First-principles data

With PBEsol+D3(BJ), we obtain for Al4InAs3Sb2 (Cm) a volume of the conventional unit cell of 519.7 Å³ and a number of formula units Z of 2.
With PET-OMat-S (machine-learned potential), we obtain for ZnAl2S4 (Fd-3m) a conventional cell volume (56 atoms) of 1026 Å³.
With PBEsol, we obtain for TiF2 (Fm-3m) a unit cell volume (12 atoms) of 132.5 Å³.
Calculations on Fe2VAl (P4/mmm) with r²SCAN yield a cell volume of 45.64 Å³ and a number of formula units Z of 1.